1. trigonal InAl5As6 (space group P31m): PET-OMat-S (machine-learned potential) incompressibility 65 GPa
2. monoclinic NiRu3Zr2SiGe2 (space group Pm): PET-OMat-S (machine-learned potential) incompressibility 173 GPa
3. orthorhombic Mg3K2CsF9 (space group Cmcm): r2SCAN+rVV10 incompressibility 66 GPa
4. tetragonal Ga5AgTi4 (space group P4/mmm): r2SCAN meta-GGA incompressibility 121 GPa
5. orthorhombic HBO2 (space group P212121): r2SCAN+rVV10 incompressibility 79 GPa
6. Y2MgIr2 (space group Immm): r2SCAN meta-GGA incompressibility 107 GPa
7. Co3Sn(PO4)4 (space group Pm): r2SCAN+U incompressibility 61 GPa
8. hexagonal InAg5 (space group P-62m): r2SCAN meta-GGA incompressibility 97 GPa
9. cubic Cu3RuSc4 (space group Im-3m): r2SCAN meta-GGA incompressibility 110 GPa
10. orthorhombic RhCoAs (space group Pnma): r2SCAN meta-GGA incompressibility 203 GPa
11. orthorhombic AlMgBa2 (space group Cmcm): r2SCAN meta-GGA incompressibility 22 GPa
12. trigonal B6NP5 (space group P3m1): PET-MAD-S 1.6 (machine-learned potential) incompressibility 184 GPa
13. orthorhombic Al2InB2Sb4P (space group Imm2): MACE-MPA-0 (machine-learned potential) incompressibility 69 GPa
14. rhombohedral Bi2HfSr (space group R-3m): r2SCAN+rVV10 incompressibility 53 GPa
15. orthorhombic CdSiN2 (space group Pna21): r2SCAN meta-GGA incompressibility 190 GPa
16. cubic SnAgZr6 (space group Pm-3): r2SCAN meta-GGA incompressibility 106 GPa
17. monoclinic Al2Ca3N4 (space group C2/c): r2SCAN+rVV10 incompressibility 124 GPa
18. monoclinic BiPt2Sc5 (space group C2/c): r2SCAN meta-GGA incompressibility 86 GPa
19. hexagonal Cr2W2CN3 (space group P-6m2): PET-OMat-S (machine-learned potential) incompressibility 335 GPa
20. CaPAsO6 (space group P312): SevenNet-0 (machine-learned potential) incompressibility 126 GPa
21. orthorhombic Sn7Co2La3 (space group Cmmm): r2SCAN+rVV10 incompressibility 74 GPa
22. rhombohedral AlZnScO4 (space group R3m): rigid-ion Morse (force field) incompressibility 201 GPa
23. W2IrRh (space group Pmm2): PET-OMat-S (machine-learned potential) incompressibility 294 GPa
24. trigonal SnCa2Te3 (space group P-3m1): r2SCAN+rVV10 incompressibility 43 GPa